Formula, Space group, Theory, Remark, Result
Tc3Fe2RuGe2, No. 115, DFT-r2SCAN, -, magnetic moment 5.64 μB per formula unit
Cs2InO2, No. 72, r2SCAN+rVV10, -, total magnetic moment per formula unit 0.00 Bohr magnetons
Fe4Ni3, I4/mmm, DFT-r2SCAN, -, magnetic moment 13.25 μB/formula unit
Fe8Ag, I4/mmm, EV93, another spin order may be lower, net moment per formula unit 20.35 μB
Mn3ZnN, No. 221, r2SCAN+rVV10, other calculations of this phase find no net moment, magnetic moment 8.50 μB per formula unit
CsPdF3, No. 194, DFT-PBE, -, total spin moment 0.00 μB/formula unit
BaPtSn2, No. 63, DFT-r2SCAN, -, total spin moment 0.00 μB/formula unit
RhCo, P-6m2, DFT-PBEsol, -, total magnetic moment 2.44 μB/formula unit